formula; space group; theory; result
VGe2 (vanadium germanide); #70; r²SCAN; Curie–Weiss temperature 204 K
CuTi2MoO6 (copper titanium molybdenum oxide); #146; r2SCAN+U; volume per atom 11.0 Å3/atom